First-principles data

crystal & space group & functional & remark & magnetic moment [μB per formula unit] \\
\hline
SrTcO$_3$ & P6$_3$/mmc, #194 & r²SCAN & the magnetic order is undecided & 0.00 \\
SiC4H8Br4 & P21/m & r²SCAN & - & 0.00 \\
NaYZr2N4 & R-3m & PBEsol & - & 0.00 \\
Sr$_3$Ir$_4$Zn$_8$ & I4/mmm, #139 & r²SCAN+rVV10 & - & 0.00 \\
Heusler Ni$_2$TiSn & - & OFR2 & - & 0.00 \\
Fe$_2$GaB$_2$H & Cmmm, #65 & r²SCAN & - & 0.00 \\
OsO$_2$ & P4$_2$/mnm, #136 & BLYP & - & 0.00 \\
GaAl$_3$N$_4$ & P6$_3$mc, #186 & rev-vdW-DF2 & - & 0.00 \\
UPt$_5$Al$_2$ & I4/mmm, #139 & r²SCAN & another spin order may be lower & 2.57 \\
K3Be4As4 & P-6m2 & r²SCAN & - & 0.00 \\
Ca2H2Br & P-3m1 & LDA & - & 0.00 \\
Ca6GaBiO2 & Fm-3m & r²SCAN & - & 0.00 \\